According to PBE, LaMg2Ni [Cmcm, #63] has a unit-cell volume of 360.2 Å³, a number of formula units Z of 4 and a volume per atom of 22.51 Å³.